DFT results

FeRh<sub>2</sub>S<sub>4</sub> (P-1, triclinic) by DFT (LDA) → net magnetic moment 0.00 μB per formula unit